At the r2SCAN level, Ag1 Ge1 P1 Se1 [R3m] shows a cell volume per atom of 22.9 Å3/atom. According to r2SCAN, MgAlBO4 [Pnma] has a slope of E<sub>g</sub> versus pressure of 64.9 meV/GPa, a calculated band-gap deformation potential dE_g/d ln V of -11.4 eV, a calculated dE_g^dir/d ln V of -9.40 eV and a K of 176 GPa. At the r²SCANh level, Ag1 Cu1 Si1 Te4 Zn1 [Pc] shows a net magnetic moment μ of 0.00 μB per atom. According to r²SCAN with HSE06 band edges, V<sub>Sr</sub> in Ga1 S5 Sc1 Sr2 [Cmc2<sub>1</sub>] (site 4a at 0 0.12 0, in the growth that favours it most) (remark: further charges may be stable) has a formation energy E<sub>f</sub> of the defect with charge +1 for a Fermi level at the top of the valence band of 1.74 eV, a formation energy E<sub>f</sub> of the defect with charge 0 for a Fermi level at the top of the valence band of 2.18 eV and a formation energy E<sub>f</sub> of the defect with charge -2 for a Fermi level at the top of the valence band of 4.16 eV. According to r2SCAN, CrMnB [C2/m] has an elastic stiffness C44 of 210 GPa, an elastic stiffness C55 of 174 GPa, an elastic stiffness C66 of 176 GPa, an elastic stiffness C15 of 5.4 GPa, an elastic stiffness C25 of -19.0 GPa and an elastic stiffness C35 of -3.3 GPa. At the r²SCAN+U level, rhombohedral CoZrF<sub>6</sub> shows a density-of-states mass of conduction electrons of 16 m_0, an effective density of states in the conduction band at 300 K of 1.6e+21 per cm³, an energy separation to the next conduction band of the same spin of 0.78 eV, an effective mass of a hole (m*<sub>h</sub>) of 48 m_0, a hole DOS effective mass of 29 m_0 and an effective valence band density of states (300 K) of 3.8e+21 per cm³. According to HSE06 with spin–orbit coupling, conduction electrons in calcite-type GaBO<sub>3</sub> has a thermoelectric power (TEP) at 300 K with doping of 1e+18 per cubic centimetre of -442 μV K⁻¹, a thermoelectric power (TEP) at 300 K with doping of 1e+19 per cubic centimetre of -249 μV K⁻¹, a thermoelectric power (TEP) at 300 K with doping of 1e+20 per cubic centimetre of -90 μV K⁻¹ and a thermoelectric power (TEP) at 300 K with doping of 1e+21 per cubic centimetre of -21 μV K⁻¹. According to PBEsol+D3(BJ), Cd4 S2 Se3 Zn1 [C2] (remark: doubtful: it includes the strain energy of another functional's geometry) has a formation energy from the elements of -0.56 eV atom⁻¹. At the r2SCAN level, BaIn7 [P4/mmm] shows a modulus of elasticity in shear of 13.6 GPa, a modulus of elasticity of 36.6 GPa, a Poisson's ratio ν of 0.35, a density of 6.56 g/cm3, a K of 40.3 GPa and a universal elastic anisotropy (A<sub>U</sub>) of 3.4. According to r²SCAN's bands fitted to HSE06's (with spin-orbit coupling), Zn2TaN3 [Cmc21] has an energy gap E<sub>g</sub> of the band structure used, at the HSE06+SOC level of 3.48 eV. According to r²SCAN+U, Ca1 Fe3 O12 Ti4 [Im-3] (remark: has imaginary modes; without LO-TO splitting) has a top zone-centre optical mode of 748 cm-1. At the HSE06 level, a (001)-oriented ordered Sc<sub>0.125</sub>Al<sub>0.875</sub>N surface [Cm] (Al<sub>2</sub>N-terminated, with N beneath, from the bulk band edges) shows an E<sub>vac</sub> − E<sub>CBM</sub> of 1.61 eV. According to r2SCAN, a (010)-oriented Ag1 Al1 Zn2 surface [Pmm2] (remark: on the ZnAl side of (010), next to Al) has an energy barrier for dissociating gaseous CH<sub>4</sub> on the surface (r²SCAN) of 1.976 eV and a r2SCAN saddle-point energy for CH<sub>4</sub> dissociation of 1.98 eV. According to r2SCAN, Rh4BeSi2 [P4/mmm] has an electric field gradient (EFG) V<sub>zz</sub> at rhodium nuclei of 0.67 ×10²¹ V/m², a Rh-site field-gradient asymmetry parameter of 0.41 and an electric field gradient (EFG) V<sub>zz</sub> at beryllium nuclei of 0.03 ×10²¹ V/m². According to r²SCAN+rVV10 shifted to the HSE06 gap, C<sub>10</sub>H<sub>10</sub>Cl<sub>2</sub>O<sub>3</sub> [P2<sub>1</sub>] has a photon energy at which the direct absorption coefficient reaches 1 μm⁻¹ of 5.03 eV, a calculated offset of the absorption onset above the band gap of 0.02 eV, a photon energy at which the direct absorption coefficient reaches 10 μm⁻¹ of 5.16 eV, an absorption coefficient at 589 nm from direct transitions of 0.00 per μm and an ideal solar cell efficiency for a 0.5 μm thick absorber with direct absorption only of 0.0 %. At the r2SCAN level, a random substitutional alloy of TiNbGaC [P6<sub>3</sub>/mmc] shows a heat of mixing of -22.3 meV per atom, an Ω (regular solution model) of -0.178 eV per shared site, a density of 6.60 g/cm3 and a (V − V<sub>Vegard</sub>)/V<sub>Vegard</sub> of -0.3 %. At the r²SCAN+U level, Al1 Mn2 O7 Sr2 Y1 [Ima2] shows a Bader volume averaged over Sr sites of 17.1 Å³, a Bader volume averaged over Y sites of 12.8 Å³, a Bader volume averaged over Mn sites of 10.7 Å³, a Bader volume averaged over Al sites of 3.6 Å³ and a Bader volume averaged over O sites of 15.3 Å³. According to r²SCAN+U+rVV10, Cl6 Ni1 Pd1 [P-31c] has a m<sub>h</sub> (∥ ab) of 5.4 m_0 and a m<sub>h</sub>* along c of 10 m_0. At the HSE06 level, monoclinic CuF<sub>2</sub> shows a calculated band gap of 4.70 eV. According to r²SCAN+U, SrMnP2O7 [P21/c] (at 600 K) has a κ<sub>L</sub> of 1.4 W/m-K, an isotopically pure lattice thermal conductivity of 1.4 W/m-K, a lattice thermal conductivity at a grain size of 100 nm of 1.3 W/m-K, a phononic thermal diffusivity of 0.50 mm²/s, a volumetric specific heat at constant volume of 2.73 MJ/(m³ K) and a heat-capacity-weighted anharmonic phonon linewidth as a percentage of frequency of 5.0. At the r2SCAN level, ordered Ge<sub>0.5</sub>Si<sub>2.5</sub>As<sub>2</sub> [C2/m] shows a formation energy from the elements of -0.06 eV atom⁻¹. According to r2SCAN, Nb4 V1 [C2/m] has an average DOS within approximately ±0.2 eV of the Fermi level of 1.485 states/eV per atom. At the r²SCAN+U level, Ni1 O18 V11 [P1] shows a 3d-projected electron count per Ni site in the occupied bands of 8.2, an occupied Ni 3d band center relative to the Fermi level of -4.05 eV, a 3d-projected electron count per V site in the occupied bands of 3.1, an occupied V 3d band center relative to the Fermi level of -2.90 eV, a 2p-projected electron count per O site in the occupied bands of 5.0 and an occupied O 2p band center relative to the Fermi level of -4.89 eV. At the r²SCAN with spin–orbit coupling level, conduction electrons in Mg1 O3 Te1 [Pnma] shows a thermoelectric power (TEP) at 300 K with doping of 1e+18 per cubic centimetre of -670 μV K⁻¹, a thermoelectric power (TEP) at 300 K with doping of 1e+19 per cubic centimetre of -472 μV K⁻¹, a thermoelectric power (TEP) at 300 K with doping of 1e+20 per cubic centimetre of -277 μV K⁻¹ and a thermoelectric power (TEP) at 300 K with doping of 1e+21 per cubic centimetre of -99 μV K⁻¹.